Calculated properties

LaScC (Pmmn, no. 59) / r2SCAN+rVV10 / unscreened plasma energy of free electrons 2.01 eV / least unscreened plasma energy over polarisations 1.32 eV / lowest plasmon 7.17 eV / sunlight absorbed by an opaque piece 57 % / daylight through a 10 nm film 35 % / width of hyperbolic range 0.00 eV
Nb4SiC3 MAX phase / r²SCAN / unscreened plasma energy of free electrons 4.18 eV / least unscreened plasma energy over polarisations 3.76 eV / lowest plasmon 22.50 eV / sunlight absorbed by an opaque piece 40 % / daylight through a 10 nm film 19 % / width of hyperbolic range 0.00 eV